Calculated properties

Zr2Fe2Li4O9 (Cmmm) | r2SCAN+U | conventional cell volume: 372.6 Å³ | number of atoms in the cell: 34
MgZn2-type Fe2Sc | r2SCAN+D3 | unit cell volume: 172.1 Å³ | number of formula units Z: 4
LiMg3Ba4 (P4/mmm) | PBEsol | volume of the conventional unit cell: 317.8 Å³ | number of formula units Z: 1
monoclinic indium vanadate (C2/m) | r2SCAN+D3(BJ) | unit cell volume: 658.3 Å³ | number of atoms in the cell: 48 | volume per atom: 13.71 Å³
BiNi2SbAs2 (P21) | PBEsol | unit cell volume (12 atoms): 219.2 Å³
Bi2Ru3Ti2 (R3m) | PBEsol | volume of the conventional unit cell (hexagonal axes, Z = 3): 367.3 Å³ | volume per atom: 17.49 Å³
Pt3Au8 (C2/m) | EAM (force field) | unit cell volume (Z = 2): 359.1 Å³
BaTiAs2O8 (C2/m) | PBEsol | unit-cell volume: 355.9 Å³ | number of formula units Z: 2
MoAg (P21/m) | PET-OMat-S (machine-learned potential) | conventional cell volume: 66.99 Å³ | number of atoms in the cell: 4
Rh2NiCuAl6 (Amm2) | PBEsol | cell volume V (Z = 2): 267.9 Å³
AlTl3 (P-6m2) | PET-MAD-S 1.6 (machine-learned potential) | unit-cell volume (Z = 1): 109.3 Å³ | volume per atom: 27.33 Å³
GaInSeS (Ima2) | PBEsol | conventional cell volume: 374.8 Å³ | number of atoms in the cell: 16 | volume per atom: 23.42 Å³
Sn8CuPd (C222) | PBE | cell volume (20 atoms): 496.2 Å³
NbAgSrO4 (P3) | r2SCAN | conventional cell volume: 307.0 Å³ | number of atoms in the cell: 21
Nb3Se (Pm-3n) | AM05 | volume of the unit cell (Z = 2): 133.5 Å³
SnMn (P6/mmm) | HISS (remark: doubtful) | unit cell volume (6 atoms): 139.1 Å³